DFT results

| crystal | symmetry | method | result |
|---|---|---|---|
| K6Tl2Sb3 | C2/c | r2SCAN+rVV10 | electron density-of-states effective mass 2.8 m₀; CB effective density of states at 300 K 1.2e+20 per cm³; spacing of the two lowest CBs 0.00 eV; effective hole mass 1.3 m₀; hole density-of-states effective mass 2.3 m₀; effective valence band density of states (300 K) 8.9e+19 per cm³ |
| Sr2Fe2As2N | C2/m | DFT (r2SCAN) | electron density-of-states effective mass 1.8 m₀; CB effective density of states at 300 K 5.9e+19 per cm³; energy separation to the next conduction band of the same spin 0.24 eV; effective hole mass 1.7 m₀; hole density-of-states effective mass 4.4 m₀; effective valence band density of states (300 K) 2.3e+20 per cm³ |
| HfZr2Pt4Sb4 | I-42m | DFT (r2SCAN) | electron density-of-states effective mass 0.37 m₀; CB effective density of states at 300 K 5.6e+18 per cm³; spacing of the two lowest CBs 0.16 eV; effective hole mass 0.58 m₀; hole density-of-states effective mass 2.0 m₀; effective valence band density of states (300 K) 7e+19 per cm³ |
| Gd6PuO12 | R-3 | DFT (r2SCAN) | electron density-of-states effective mass 24 m₀; CB effective density of states at 300 K 2.9e+21 per cm³; energy separation to the next conduction band of the same spin 0.01 eV; hole density-of-states effective mass 20 m₀; effective valence band density of states (300 K) 2.2e+21 per cm³; energy offset ΔE to the next same-spin valence band 0.45 eV |
| Cs2Cu3HfF12 | R-3m | DFT (r2SCAN) | electron density-of-states effective mass 4.1 m₀; CB effective density of states at 300 K 2.1e+20 per cm³; energy separation to the next conduction band of the same spin 0.71 eV; E_CBM(opposite spin) − E_CBM 0.48 eV; effective hole mass 14 m₀; hole density-of-states effective mass 8.5 m₀ |
| Tl3Ba2PaO6 | C2/m | DFT (r2SCAN) | electron density-of-states effective mass 0.77 m₀; CB effective density of states at 300 K 1.7e+19 per cm³; spacing of the two lowest CBs 0.85 eV; effective hole mass 1.3 m₀; hole density-of-states effective mass 2.6 m₀; effective valence band density of states (300 K) 1e+20 per cm³ |
| Tl2CuAsCl6 | Fm-3m | DFT (r2SCAN) | electron density-of-states effective mass 0.96 m₀; CB effective density of states at 300 K 2.4e+19 per cm³; spacing of the two lowest CBs 2.00 eV; effective hole mass 0.49 m₀; hole density-of-states effective mass 1.2 m₀; effective valence band density of states (300 K) 3.4e+19 per cm³ |
| NaLiHfF6 | P-31c | DFT (r2SCAN) | electron density-of-states effective mass 3.9 m₀; CB effective density of states at 300 K 1.9e+20 per cm³; spacing of the two lowest CBs 0.01 eV; effective hole mass 12 m₀; hole density-of-states effective mass 22 m₀; effective valence band density of states (300 K) 2.7e+21 per cm³ |